We ran PET-OMat-S (machine-learned potential) on CaLaAuGa (P-43m) and found that its unit cell volume is 416.4 Å³, its number of atoms in the cell is 16 and its volume per atom is 26.03 Å³.
When TaMoCo6 (P-6m2) is calculated with MACE-MPA-0 (machine-learned potential), the unit cell volume (Z = 1) is 95.00 Å³.
When Co4ZnGa3 (P4/mmm) is calculated with AM05, the unit cell volume is 90.85 Å³ and the number of formula units Z is 1.
When MgPdPt (Pm) is calculated with r2SCAN, the unit cell volume is 91.68 Å³, the number of atoms in the cell is 6 and the volume per atom is 15.28 Å³.
We ran rVV10 on orthorhombic CaGeO3 perovskite and found that its unit cell volume (20 atoms) is 219.0 Å³.
When MnFe2Co2Ni7 (P2/m) is calculated with MEAM (force field), the unit cell volume (Z = 1) is 135.0 Å³.
When Sc6Ir5 (Immm) is calculated with r2SCAN, the unit cell volume is 392.5 Å³ and the number of atoms in the cell is 22.
We ran r2SCAN+U on V3(PO4)2 (P21/c) and found that its unit cell volume (26 atoms) is 334.6 Å³.
When SrTiO (P4/nmm) is calculated with r2SCAN, the unit cell volume (Z = 2) is 109.1 Å³ and the volume per atom is 18.18 Å³.
We ran TPSS on Lu2InN3 (P-3m1) and found that its unit cell volume (Z = 1) is 75.37 Å³.
When SbAsI6 (R3) is calculated with r2SCAN+rVV10, the unit cell volume (hexagonal axes) is 940.1 Å³, the number of formula units Z is 3 and the volume per atom is 39.17 Å³.
When SeI2Br6 (C2/c) is calculated with r2SCAN+rVV10, the unit cell volume (36 atoms) is 1289 Å³ and the volume per atom is 35.80 Å³.